Simulation summary

r²SCAN gives the (10-10) surface of HfRu3Ga2 (space group P-3m1) (ending in RuGa over HfRu) an outward displacement of the outermost Ru atoms relative to the slab centre of -0.13 Å and an outward displacement of the outermost Ga atoms relative to the slab centre of -0.12 Å.
r²SCAN predicts that an UNa2TeO7(010) slab (space group Ama2) (outermost layer a half-occupied layer of Na2Te2, subsurface O and 2 O) has an outward displacement of the outermost Na atoms relative to the slab centre of -0.79 Å and an outward displacement of the outermost Te atoms relative to the slab centre of -0.11 Å.
r²SCAN gives an ordered Hf0.25Zr0.75Ru(10-11) slab (space group R-3m) (outermost layer a half-occupied layer of Hf, subsurface Ru) an outward displacement of the outermost Hf atoms relative to the slab centre of -0.23 Å.
r²SCAN predicts that a Mn2CaP2(10-10) slab (space group P-3m1) (outermost layer MnP, subsurface Ca) has an outward displacement of the outermost Mn atoms relative to the slab centre of -0.63 Å and an outward displacement of the outermost P atoms relative to the slab centre of -0.15 Å.